Calculated properties

HgCuAgSiSe₄ (space group I4̄, No. 82) by r²SCAN => energy above the hull (EAH) 8 meV/atom, atomization energy per atom 3.08 eV/atom, density 6.17 g cm⁻³, formation energy with SOC -0.334 eV/atom
Sc₄Ra₃O₉ (space group R3̄m, No. 166) by r²SCAN => energy above the hull (EAH) 0.0 meV/atom, atomization energy per atom 6.32 eV/atom, density 7.00 g cm⁻³, formation energy with SOC -3.444 eV/atom
CrSCl (space group R3m, No. 160) by r2SCAN+rVV10 => energy above the hull (EAH) 13 meV/atom, atomization energy per atom 4.00 eV/atom, density 3.33 g cm⁻³
Ca2ThNpN4 (space group P2/m) by r²SCAN => energy above the hull (EAH) 26 meV/atom, atomization energy per atom 5.76 eV/atom, density 7.81 g cm⁻³
ZnCu₂TeO₆ (space group C2/c, No. 15) by r²SCAN => energy above the hull (EAH) 42 meV/atom, atomization energy per atom 3.89 eV/atom, density 5.52 g cm⁻³, formation energy with SOC -1.027 eV/atom
C₁₁H₈HgI₃N₃O (space group C2/m, No. 12) by r2SCAN+rVV10 => energy above the hull (EAH) 258 meV/atom, atomization energy per atom 4.73 eV/atom, density 3.31 g cm⁻³, formation energy with SOC -0.067 eV/atom
ThAu₂Na₂Te₄ (space group C2/m, No. 12) by r2SCAN+rVV10 => energy above the hull (EAH) 58 meV/atom, atomization energy per atom 3.78 eV/atom, density 7.63 g cm⁻³, formation energy with SOC -0.853 eV/atom
Bi2CuUS6 (space group R3) by r2SCAN+rVV10 => energy above the hull (EAH) 83 meV/atom, atomization energy per atom 4.13 eV/atom, density 6.09 g cm⁻³, formation energy with SOC -0.699 eV/atom
Rb3YSb2Se6 (space group C2/m) by r2SCAN+rVV10 => energy above the hull (EAH) 27 meV/atom, atomization energy per atom 3.59 eV/atom, density 4.84 g cm⁻³, formation energy with SOC -1.194 eV/atom
Ba2Ru3O10 (space group C2/m) by r²SCAN => energy above the hull (EAH) 61 meV/atom, atomization energy per atom 5.09 eV/atom, density 5.74 g cm⁻³
PdTl₃F₆ (space group I4/m, No. 87) by r²SCAN => energy above the hull (EAH) 57 meV/atom, atomization energy per atom 3.34 eV/atom, density 7.52 g cm⁻³, formation energy with SOC -1.719 eV/atom
Cd₃PtO₈B₂ (space group C2/m, No. 12) by r²SCAN => energy above the hull (EAH) 0.0 meV/atom, atomization energy per atom 4.80 eV/atom, density 6.95 g cm⁻³, formation energy with SOC -1.666 eV/atom
Ga₃I₂Br (space group Cmcm, No. 63) by r2SCAN+rVV10 => energy above the hull (EAH) 40 meV/atom, atomization energy per atom 2.67 eV/atom, density 4.80 g cm⁻³, formation energy with SOC -0.412 eV/atom
Tl₂BrCl (space group Fm3̄m, No. 225) by r2SCAN+rVV10 => energy above the hull (EAH) 6 meV/atom, atomization energy per atom 2.95 eV/atom, density 7.49 g cm⁻³, formation energy with SOC -0.991 eV/atom
MnN₄H₁₀S₂O₈ (space group P1̄, No. 2) by r2SCAN+U+rVV10 => energy above the hull (EAH) 91 meV/atom, density 2.39 g cm⁻³
SrFrSb (space group P4/nmm, No. 129) by r2SCAN+rVV10 => energy above the hull (EAH) 0.0 meV/atom, density 4.99 g cm⁻³, formation energy with SOC -0.978 eV/atom